Calculated properties

With MACE-MPA-0 (machine-learned potential), we obtain for O6PbTe2 [No. 14] (remark: doubtful: it relaxed to a cell whose proportions differ from the given one's by over 8%) a volume of the conventional unit cell of 320.7 Å³ and a number of formula units Z of 2.